When Ho1 O6 Re1 Sr2 (space group Fm3̄m) is calculated with DFT (r2SCAN) (remark: 4f levels left out), the density of states at the Fermi level with spin-orbit coupling is 0.26 per eV per atom.
We ran DFT (r2SCAN) on MnAu14Sb (space group Amm2) and found that its density of states at the Fermi level with spin-orbit coupling is 0.31 per eV per atom.